{"compound": "rhombohedral ScWN3", "space_group": "R3c", "method": "r2SCAN", "unit cell volume (hexagonal axes) [Å³]": 346.5, "number of atoms in the cell": 30}
{"compound": "cubic Mg2Ni", "space_group": "Fm-3m", "method": "MACE-MPA-0 (machine-learned potential)", "unit cell volume (12 atoms) [Å³]": 235.0}
{"compound": "hexagonal ScHfSi", "space_group": "P6_3/mmc", "method": "PBEsol", "unit cell volume (Z = 2) [Å³]": 108.0, "volume per atom [Å³]": 18.00}
{"compound": "YCrBr6", "space_group": "C2", "method": "r²SCAN+U+rVV10", "unit cell volume (Z = 2) [Å³]": 486.4}
{"compound": "rhombohedral LiFePb2O6", "space_group": "R3", "method": "MS-B86bl", "remark": "doubtful: the cell isn't fully relaxed", "unit cell volume (hexagonal axes, Z = 3) [Å³]": 357.9, "volume per atom [Å³]": 11.93}
{"compound": "cubic Cd3PbTe4", "space_group": "Pm-3m", "method": "TM", "unit cell volume [Å³]": 229.9, "number of formula units Z": 1}
{"compound": "tetragonal Cd2PbGeP4", "space_group": "I-4", "method": "MS-PBEl", "unit cell volume [Å³]": 401.7, "number of formula units Z": 2, "volume per atom [Å³]": 25.11}
{"compound": "orthorhombic VSi2", "space_group": "Pnma", "method": "PBEsol", "unit cell volume (Z = 4) [Å³]": 159.4}
{"compound": "tetragonal Li2PuTiF8", "space_group": "I-4", "method": "r²SCAN+U", "unit cell volume [Å³]": 278.4, "number of atoms in the cell": 24}
{"compound": "oP10-FeB4", "method": "r2SCAN", "unit cell volume (10 atoms) [Å³]": 71.10}
{"compound": "tetragonal VGe2", "space_group": "I4/mmm", "method": "PET-OMAD-S (machine-learned potential)", "unit cell volume [Å³]": 85.68, "number of atoms in the cell": 6}
{"compound": "ZrCoGa2", "space_group": "Cmcm", "method": "MACE-MPA-0 (machine-learned potential)", "unit cell volume (Z = 4) [Å³]": 245.8}
{"compound": "trigonal Cd5ZnS2Te4", "space_group": "P3m1", "method": "HSE06", "unit cell volume [Å³]": 369.6, "number of formula units Z": 1}
{"compound": "triclinic RaI3Br", "space_group": "P1", "method": "PBEsol", "unit cell volume [Å³]": 424.5, "number of formula units Z": 2, "volume per atom [Å³]": 42.45}
{"compound": "CdI2-type MgCl2", "method": "rev-vdW-DF2", "unit cell volume (Z = 1) [Å³]": 66.94, "volume per atom [Å³]": 22.31}
{"compound": "monoclinic HfCl2Br2", "space_group": "P2/c", "method": "BEEF-vdW", "unit cell volume [Å³]": 335.8, "number of atoms in the cell": 10}
{"compound": "tetragonal AcCdAsO", "space_group": "P4/nmm", "method": "SevenNet-0 (machine-learned potential)", "unit cell volume (Z = 2) [Å³]": 178.5}
{"compound": "Al5As3Se3", "space_group": "Pmm2", "method": "r2SCAN", "unit cell volume [Å³]": 265.0, "number of formula units Z": 1, "volume per atom [Å³]": 24.09}
{"compound": "Mg2AlNbO6", "space_group": "R3", "method": "r2SCAN", "unit cell volume (hexagonal axes) [Å³]": 301.7, "number of formula units Z": 3}
{"compound": "orthorhombic InSb", "space_group": "Pmmn", "method": "PET-MAD-S 1.6 (machine-learned potential)", "remark": "doubtful", "unit cell volume [Å³]": 112.3, "number of atoms in the cell": 4, "volume per atom [Å³]": 28.07}
{"compound": "α-NiS", "method": "AM05", "unit cell volume [Å³]": 50.78, "number of atoms in the cell": 4, "volume per atom [Å³]": 12.70}
{"compound": "triclinic NaSe", "space_group": "P-1", "method": "r2SCAN", "unit cell volume (4 atoms) [Å³]": 110.4, "volume per atom [Å³]": 27.60}
{"compound": "rhombohedral Mo2Os2N", "space_group": "R-3m", "method": "vdW-DF-cx", "unit cell volume (hexagonal axes, 15 atoms) [Å³]": 189.1}
{"compound": "tetragonal CsBa4Ge3", "space_group": "I4/mcm", "method": "r²SCAN+rVV10", "unit cell volume [Å³]": 1231, "number of formula units Z": 4}
{"compound": "HfZr2NbSi4", "space_group": "Pmmm", "method": "PBE", "unit cell volume (8 atoms) [Å³]": 139.7}
{"compound": "Cu2SiSe4", "space_group": "I-42m", "method": "PBEsol", "unit cell volume (Z = 2) [Å³]": 296.4}
{"compound": "half-Heusler LiZnAs", "space_group": "F-43m", "method": "LDA", "unit cell volume [Å³]": 195.7, "number of formula units Z": 4}
{"compound": "tetragonal Rh2NiAl3", "space_group": "P4/mmm", "method": "optB88-vdW", "unit cell volume [Å³]": 78.22, "number of atoms in the cell": 6}
{"compound": "InAl4AsSb4", "space_group": "R3m", "method": "r²SCANh", "unit cell volume (hexagonal axes) [Å³]": 870.6, "number of formula units Z": 3}
{"compound": "cubic LiScNiPb", "space_group": "F-43m", "method": "MACE-MPA-0+D3(BJ) (machine-learned potential)", "unit cell volume [Å³]": 249.5, "number of formula units Z": 4, "volume per atom [Å³]": 15.59}
{"compound": "Fe3AlGe", "space_group": "R-3m", "method": "r2SCAN", "remark": "doubtful", "unit cell volume (hexagonal axes) [Å³]": 411.3, "number of formula units Z": 6}
{"compound": "BaMg2Pb3S6", "space_group": "C2/m", "method": "r2SCAN", "unit cell volume (24 atoms) [Å³]": 594.2}